Computed values

With r²SCAN, we obtain for TiMnRhSi [F-43m, #216] a mean on site force constant (Ti) of 231 N/m, a mean on site force constant (Mn) of 218 N/m, a mean on site force constant (Rh) of 252 N/m and a mean on site force constant (Si) of 161 N/m.
With r2SCAN+rVV10, we obtain for HgZn$_3$Se$_4$ [Pmn2$_1$, #31] a mean on site force constant (Hg) of 75 N/m, a mean on site force constant (Zn) of 99 N/m and a mean on site force constant (Se) of 135 N/m.
Calculations on K$_2$PbO$_3$ [P6$_3$/mcm, #193] with r²SCAN yield a mean on site force constant (K) of 61 N/m, a mean on site force constant (Pb) of 271 N/m and a mean on site force constant (O) of 120 N/m.
Calculations on melilite-type Eu$_2$MnSi$_2$O$_7$ with r2SCAN+U yield a mean on site force constant (Eu) of 97 N/m, a mean on site force constant (Mn) of 190 N/m, a mean on site force constant (Si) of 731 N/m and a mean on site force constant (O) of 280 N/m.
With r²SCAN, we obtain for Bi$_2$Cu$_5$B$_4$O$_{14}$ [P-1, #2] a mean on site force constant (Bi) of 210 N/m, a mean on site force constant (Cu) of 234 N/m, a mean on site force constant (B) of 615 N/m and a mean on site force constant (O) of 312 N/m.
Calculations on CaIrTeO$_6$ [P-31c, #163] with r²SCAN yield a mean on site force constant (Ca) of 104 N/m, a mean on site force constant (Ir) of 681 N/m, a mean on site force constant (Te) of 632 N/m and a mean on site force constant (O) of 230 N/m.
Calculations on Ti3NbN4 [Pm-3m] with r²SCAN yield a mean on site force constant (Ti) of 155 N/m, a mean on site force constant (Nb) of 217 N/m and a mean on site force constant (N) of 227 N/m.
Calculations on CaZrO$_3$ [R3c, #161] with r²SCAN yield a mean on site force constant (Ca) of 130 N/m, a mean on site force constant (Zr) of 365 N/m and a mean on site force constant (O) of 177 N/m.
Calculations on AgRuO$_4$ [I4$_1$/a, #88] with r²SCAN yield a mean on site force constant (Ag) of 47 N/m, a mean on site force constant (Ru) of 793 N/m and a mean on site force constant (O) of 213 N/m.
Calculations on SrI$_2$ [Pnma, #62] with r2SCAN+rVV10 yield a mean on site force constant (Sr) of 57 N/m and a mean on site force constant (I) of 43 N/m.
With r2SCAN+U, we obtain for CoGaAlO4 [P4122] a mean on site force constant (Co) of 212 N/m, a mean on site force constant (Ga) of 295 N/m, a mean on site force constant (Al) of 314 N/m and a mean on site force constant (O) of 253 N/m.
Calculations on In$_2$AsP [P-4m2, #115] with r2SCAN+rVV10 yield a mean on site force constant (In) of 137 N/m, a mean on site force constant (As) of 161 N/m and a mean on site force constant (P) of 159 N/m.